Computed values

We ran r²SCAN on FeW2B2 (space group No. 71) and found that its shortest B–B distance is 1.83 Å, its nearest-neighbour bond length d(Fe–B) is 2.10 Å and its nearest-neighbour bond length d(W–B) is 2.32 Å.

We ran r²SCAN on Cs4B9S9 (space group P-1) and found that its shortest B–B distance is 1.76 Å, its nearest-neighbour bond length d(B–S) is 1.76 Å and its nearest-neighbour bond length d(Cs–S) is 3.47 Å.

When Ti3PdS6 (space group No. 163) is calculated with r²SCAN, the nearest-neighbour bond length d(Ti–S) is 2.40 Å and the nearest-neighbour bond length d(Pd–S) is 2.51 Å.

When CsSe2IO8 (space group No. 12) is calculated with r²SCAN, the nearest-neighbour bond length d(Se–O) is 1.61 Å, the nearest-neighbour bond length d(I–O) is 2.14 Å and the nearest-neighbour bond length d(Cs–O) is 3.09 Å.

When Ir4Ni (space group No. 166) is calculated with r²SCAN, the nearest-neighbour bond length d(Ni–Ir) is 2.58 Å and the shortest Ir–Ir distance is 2.70 Å.

When GaZrSc2O (space group No. 123) is calculated with r²SCAN, the nearest-neighbour bond length d(Sc–O) is 2.14 Å, the nearest-neighbour bond length d(Zr–O) is 2.28 Å and the nearest-neighbour bond length d(Zr–Ga) is 3.02 Å.

We ran r2SCAN+U on Cr2BaO4 (space group No. 59) and found that its nearest-neighbour bond length d(Cr–O) is 1.97 Å and its nearest-neighbour bond length d(Ba–O) is 2.53 Å.

We ran r²SCAN on Ag2Sc2Y (space group No. 63) and found that its nearest-neighbour bond length d(Sc–Ag) is 2.89 Å and its nearest-neighbour bond length d(Y–Ag) is 3.06 Å.